Computed values

We ran r²SCAN+rVV10 on Pm-3n Nb3Ge(110) on Fd-3m Ca2Nb2O7(110) (remark: this method failed a lab check: work of separation) and found that its work of separation per unit area is 2.36 J/m². We ran r²SCAN+rVV10 on monoclinic Ag1 S1 [C2/m] and found that its mean atomic volume is 20.7 Å^3/atom. When the SiO2 (101) (I-42d)/AlF3 (10-11) (R-3c) interface, coincidence cell 2 is calculated with r²SCAN+rVV10, the closest atomic contact across the interface is 1.62 Å. When trigonal Hg7 S1 Se7 Zn1 [P3m1] is calculated with DFT-PBEsol, the lowest q = 0 optical phonon frequency ν_opt (minus sign if imaginary) is 13.67 cm-1. We ran DFT (r2SCAN) on monoclinic Ge2 Ni1 Zr2 [C2/m] and found that its computed VBM–CBM gap is 0.00 eV. When orthorhombic Co2 O8 Pa1 Re1 [Cmmm] is calculated with r²SCAN+U, the formation energy is -2.23 eV atom⁻¹. We ran r²SCAN+U on trigonal Cr1 Mo1 O6 Y1 [P-31c] and found that its electric field gradient Vzz at Mo is 3.20 ×10²¹ V/m², its η of the EFG at Mo is 0.00, its absolute value of the nuclear quadrupole coupling constant of molybdenum is 1.70 MHz, its frequency of the uppermost Mo NQR line is 0.511 MHz, its electric field gradient Vzz at O is -1.99 ×10²¹ V/m² and its η of the EFG at O is 0.86. We ran r²SCAN with HSE06 band edges on a Cd self-interstitial (Cd_{i}) in orthorhombic Be1 Cd1 S2 [Pna21] and found that its emission FWHM at 300 K for hole capture in charge state +1 is 0.42 eV. When monoclinic H6 Mn1 Na2 Rb1 [P21/c] is calculated with DFT (r2SCAN), the electron band mass is 1.80 m₀. We ran r²SCAN, from the optical spectrum on tetragonal Al16 Pd3 Y4 [P4/mmm] and found that its ωp,intra is 3.07 eV. When monoclinic Ag2 Cu1 Fr1 S2 [C2/m] is calculated with DFT (r2SCAN), the electron band mass is 0.49 m₀. When LiLuH4 [I41/a] is calculated with DD-r²SCANH, the threshold energy for strong absorption (10 per micrometer) is 4.849 eV, the R(589 nm) is 10.99 %, the real refractive index (589 nm) is 1.992, the Im(ñ) at 589 nm is 0.000, the real refractive index (193 nm) is 2.152 and the Im(ñ) at 193 nm is 1.076.